Compound  Symmetry  Case  Method  Result
CsCeZnS3  Cmcm  Zn 2p3/2 core level  HSE06 hybrid DFT  core-level-to-VBM binding energy difference 1018.16 eV
Ga2Cu2Se3S  C2  inner-shell 2p3/2 electrons of Cu atoms  HSE06 hybrid DFT  core-level-to-VBM binding energy difference 929.64 eV
BiScUO6  P-31c  U 4f7/2 core level  HSE06 hybrid DFT  core-level-to-VBM binding energy difference 377.06 eV
greenockite (cadmium(II) sulfide)  -  inner-shell 2p electrons of S atoms, reference: 2H-TaS2, in space group 194  r2SCAN meta-GGA  core-level-to-VBM binding energy difference 160.57 eV; shift in binding energy -0.24 eV; initial-state component of the XPS chemical shift -0.83 eV; BE shift due to core-hole screening 0.59 eV